With r2SCAN+U, we obtain for NiLi<sub>2</sub>O<sub>3</sub> (Fddd, No. 70) a net magnetic moment μ of 0.0 μ_B/atom.

Calculations on TaInF<sub>8</sub> (R-3m, No. 166) with r2SCAN+rVV10 yield a net magnetic moment μ of 0.0 μ_B/atom.

With r2SCAN, we obtain for Tc<sub>2</sub>Y<sub>2</sub>O<sub>7</sub> (Fd-3m, No. 227) a net magnetic moment μ of 0.0 μ_B/atom.

Calculations on Ti<sub>2</sub>FeS<sub>4</sub> (Fd-3m, No. 227) (at 6 GPa) with r2SCAN yield a net magnetic moment μ of 0.0 μ_B/atom.